Calculated properties

| compound | symmetry | theory | result |
|---|---|---|---|
| BaPb5Sr2Ta4O18 | P-6, No. 174 | SevenNet-0 (machine-learned potential) | unit-cell volume (Z = 1) 499.8 Å³ |
| Ti2RuZn | P4/mmm, No. 123 | PET-OMat-S (machine-learned potential) | unit-cell volume (Z = 1) 60.36 Å³ |
| LaPd2As2 | Fmmm, No. 69 | HSE06 | unit-cell volume (Z = 4) 386.8 Å³ |
| Mg2NbPd3 | P4/mmm, No. 123 | optB86b-vdW | unit-cell volume (6 atoms) 94.73 Å³ |